Computed values

With HSE06, we obtain for MgZnSi in F-43m a cell volume V of 215.2 Å³, a number of atoms in the cell of 12 and a volume per atom of 17.93 Å³. With r2SCAN, we obtain for TiRuPt in P63/mmc a cell volume V of 88.60 Å³, a number of atoms in the cell of 6 and a volume per atom of 14.77 Å³. With r2SCAN, we obtain for SrRu3O9 in C2/m a cell volume V (52 atoms) of 654.7 Å³. Calculations on InGa5SbAs5 in P3m1 with PBEsol yield a cell volume V of 294.9 Å³ and a number of atoms in the cell of 12. Calculations on La6AgZn3 in P21/m with r2SCAN yield a cell volume V (20 atoms) of 562.4 Å³. With PBE, we obtain for A15 Mo3Ga a cell volume V (Z = 2) of 122.5 Å³. Calculations on Cu3Nb14S24 in P1 with r2SCAN yield a cell volume V (Z = 1) of 748.7 Å³ and a volume per atom of 18.26 Å³. With r2SCAN, we obtain for Re3B in R-3c a cell volume V (hexagonal axes) of 307.7 Å³ and a number of formula units Z of 6. With r2SCAN+U+rVV10, we obtain for Rb2Fe2Cl7 in C2/m a cell volume V (22 atoms) of 706.4 Å³ and a volume per atom of 32.11 Å³. Calculations on CoPSe in Pmn21 with r2SCAN yield a cell volume V of 89.16 Å³ and a number of formula units Z of 2. Calculations on BaPdSnSi2 in I4mm with r2SCAN yield a cell volume V of 225.2 Å³, a number of atoms in the cell of 10 and a volume per atom of 22.52 Å³. With PBEsol, we obtain for Sr2ZrTiO6 in I4/m a cell volume V (20 atoms) of 254.7 Å³.